DFT results

According to r²SCAN+U, MoCaF6(0001) in R-3, No. 148 (terminated by half a plane of Ca over 3 F) has an outward relaxation of surface Ca atoms relative to the slab center of -2.19 Å.

According to r²SCAN, the (10-10) surface of NdGa2 in P6/mmm (ending in Ga over Nd) has an outward relaxation of surface Ga atoms relative to the slab center of 0.08 Å.

According to r²SCAN, the (001) surface plane of WO3 (tungsten trioxide) in P212121, No. 19 (terminated by O over WO2) has an outward relaxation of surface O atoms relative to the slab center of 0.18 Å.

According to r²SCAN+rVV10, InYBa2S5(100) in Cmc21, No. 36 (terminated by InYBa2S5 over InYBa2S5) has an outward relaxation of surface In atoms relative to the slab center of -0.30 Å, an outward relaxation of surface Y atoms relative to the slab center of -0.43 Å and an outward relaxation of surface Ba atoms relative to the slab center of -0.11 Å.